Computed values

Ba₂BiK₂Sb (P-4m2, tetragonal), under biaxial strain of -1.5% in the (100) plane by DFT-PBEsol → minimum optical phonon frequency ω_min at the Γ point (imaginary modes negative) 28.63 1/cm
C₂₂H₂₆N₄O₄ (P-1, triclinic) by r²SCAN+rVV10 shifted to the HSE06 gap → RI (long-wavelength limit) 1.69, high-frequency relative permittivity 2.85, real part of the complex refractive index at 589 nm 1.72, optical birefringence (λ → ∞) 0.174, optical anisotropy Δn (589 nm) 0.188, Abbe number (νd) 36
CoCr₂Fe₃O₂₄P₆ (R3, rhombohedral) by r²SCAN+U → bulk modulus 157 GPa
Zn7Ga2 (P-31m) by DFT-r2SCAN → absorption cross section per particle volume (C_abs/V) for a small sphere immersed in water, 400 to 700 nm 5.8 μm²/μm³, absorption cross section per particle volume (C_abs/V) for a small sphere immersed in water, 700 to 1350 nm 0.68 μm²/μm³
Fe₂O₂₄P₆TeTi₃ (P1, triclinic) by r²SCAN+U shifted to the HSE06 gap → calculated E_onset − Eg 0.01 eV, direct absorption edge (α = 10 μm⁻¹) 1.84 eV, coefficient of direct absorption for 589 nm light 0.016 per μm, ideal solar cell efficiency for a 0.5 μm thick absorber with direct absorption only 12.0 %
Br₆MgTc (P-31m, trigonal) by r²SCAN+rVV10 → largest spin magnetic moment in an atom-centered sphere 2.17 μ_B
HfFe5 (F-43m) by PET-OMat-S (machine-learned potential) → average volume per atom 12.9 Å³/atom
NbVMn (Amm2) by DFT-r2SCAN → number of electrons in occupied 4d states per Nb atom 4.3, DOS-weighted average of E − EF over occupied Nb 4d states -1.98 eV, number of electrons in occupied 3d states per V atom 4.0, DOS-weighted average of E − EF over occupied V 3d states -1.65 eV, number of electrons in occupied 3d states per Mn atom 5.8, DOS-weighted average of E − EF over occupied Mn 3d states -2.49 eV
H₂InO₅P (001) (P-1, triclinic), 13.0 Å slab by DFT-PBEsol → surface energy γ 0.31 J/m²
LiO₃RbZn₂ (P4₂/mnm, tetragonal), electrons in the conduction band by r²SCAN + SOC → thermoelectric power at 300 K and a carrier density of 1e+18 cm⁻³ -355 μV/K, thermoelectric power at 300 K and a carrier density of 1e+19 cm⁻³ -170 μV/K, thermoelectric power at 300 K and a carrier density of 1e+20 cm⁻³ -48 μV/K
ordered Hf₀.₅Zr₀.₅Mn₂ (R3m, rhombohedral) by DFT-r2SCAN → stiffness coefficient c11 203 GPa, stiffness coefficient c12 4.4 GPa, stiffness coefficient c13 12.7 GPa, stiffness coefficient c33 174 GPa, stiffness coefficient c44 75.9 GPa, stiffness coefficient c14 5.0 GPa
CeFr₂I₆Li (Fm-3m, cubic) by r²SCAN+U → Ce local moment 1.03 μ_B
PaPuMoO6 (P-31c) by r²SCAN+U → number of electrons in occupied 5f states per Pu atom 4.8, centroid of the occupied Pu 5f PDOS (E_VBM = 0) -2.00 eV, number of electrons in occupied 4d states per Mo atom 4.0, centroid of the occupied Mo 4d PDOS (E_VBM = 0) -2.87 eV, number of electrons in occupied 2p states per O atom 4.7, centroid of the occupied O 2p PDOS (E_VBM = 0) -3.56 eV
Pd₃TaTi₂ (Cmmm, orthorhombic) by DFT-r2SCAN → bulk modulus 179 GPa
O₈Ru₂Sr (R-3, rhombohedral) by DFT-r2SCAN → μ_0M_s 0.13 T, electron spin polarisation at εF 100 %
Ir₄P₂SnSr (P4/mmm, tetragonal) by DFT-r2SCAN → heat of formation -0.65 eV atom⁻¹